Simulation summary

Formula	Space group	Method	Remark	Result
C18H11O7PRe2	P-1, No. 2	r2SCAN+rVV10	-	energy above hull 308 meV/atom; cohesive energy 5.53 eV/atom; density 2.59 g/cm³; formation energy with spin-orbit coupling -0.296 eV/atom
LiScTeSe	P3m1, No. 156	r2SCAN+rVV10	-	energy above hull 63 meV/atom; cohesive energy 4.31 eV/atom; density 4.25 g/cm³; formation energy with spin-orbit coupling -1.548 eV/atom
K2BaBe2F8	R-3m, No. 166	DFT (r2SCAN)	-	energy above hull 0.0 meV/atom; cohesive energy 5.02 eV/atom; density 3.58 g/cm³
K3Ce2PrS6	C2/m, No. 12	r2SCAN+rVV10	4f levels left out	energy above hull 0.0 meV/atom; density 3.62 g/cm³; net moment without the 4f moments of Pr 2 μB per formula unit
Tl2CePuS4	P2/m, No. 10	r2SCAN+rVV10	-	energy above hull 1 meV/atom; cohesive energy 4.73 eV/atom; density 6.94 g/cm³; formation energy with spin-orbit coupling -1.548 eV/atom
Li2Mg3NpS6	C2/m, No. 12	DFT (r2SCAN)	-	energy above hull 0.0 meV/atom; cohesive energy 4.24 eV/atom; density 3.84 g/cm³; formation energy with spin-orbit coupling -1.702 eV/atom
MnFeF4	Pnc2	r2SCAN+U	-	energy above hull 16 meV/atom; density 4.10 g/cm³
Pb(BF4)Br	C2/m, No. 12	r2SCAN+rVV10	-	energy above hull 50 meV/atom; cohesive energy 4.61 eV/atom; density 4.87 g/cm³; formation energy with spin-orbit coupling -2.506 eV/atom